Simulation summary

tetragonal Hf₂NbCu (space group P4/mmm, tetragonal)
functional: r2SCAN
magnetic moment: 0.00 μB per formula unit